According to HSE06, SnPtLa (space group P-6m2) (-1.2% equibiaxial strain in (11-20)) has a D(E) averaged from about 0.2 eV below to about 0.2 eV above E<sub>F</sub> of 0.310 states/eV per atom, an avg. Fermi velocity v<sub>F</sub> of 6.301 10⁵ m/s, a strain energy E<sub>s</sub> of 1.617 meV atom⁻¹ and an average in-plane normal stress (+ tensile, − compressive) of -0.938 GPa.